First-principles data

compound; space group; method; remark; result
In1 N7 Sc5 Y1; Cm, #8; GGA-PBEsol; -; "cell volume 329.9 Å³; number of atoms in the cell 28"
Al3 O4; Imma, #74; MACE-MPA-0 (machine-learned potential); doubtful: it relaxed to a cell whose proportions differ from the given one's by over 8%; "cell volume 269.9 Å³; number of formula units Z 4"
As1 Li3; Pm-3n, #223; WC; -; "cell volume (8 atoms) 118.0 Å³; volume per atom 14.76 Å³"
Ir7NiGe4; C2/m; optPBE-vdW; -; "cell volume 352.0 Å³; number of formula units Z 2; volume per atom 14.66 Å³"